Calculated properties

| compound | space group | system | functional | density of states within about 0.4 eV of the Fermi energy [states/eV per atom] |
|---|---|---|---|---|
| N3 Nb1 Ti2 | I4/mmm, No. 139 | Sn substitutional on Nb, 1-in-5 replacement | PBEsol | 0.432 |